CaCl2-type calcium bromide / DFT (r2SCAN) / unit cell volume 197.6 Å³ / number of formula units Z 2
L12 triuranium silicide / MACE-MPA-0 (machine-learned potential) / unit cell volume (Z = 1) 76.01 Å³
IrCu3 in Pmm2, #25 / DFT-PBEsol / cell volume V (Z = 1) 48.66 Å³ / volume per atom 12.17 Å³
CaZnGaAs2 in R-3m, #166 / DFT (r2SCAN) / conventional cell volume (hexagonal axes) 657.9 Å³ / number of formula units Z 6 / volume per atom 21.93 Å³